Simulation summary

When double perovskite La$_{2}$MgZrO$_{6}$ is calculated with r2SCAN, the shear modulus μ is 77.2 GPa, the Young's modulus (Y) is 197 GPa, the ν is 0.28, the ρ is 6.13 g/cm^3, the hydrostatic bulk modulus is 148 GPa and the universal elastic anisotropy index is 0.13.